| crystal | space group | theory | cell volume V [Å³] | number of formula units Z |
|---|---|---|---|---|
| monoclinic titanium niobium oxide | Cm, no. 8 | r2SCAN | 802.8 | 6 |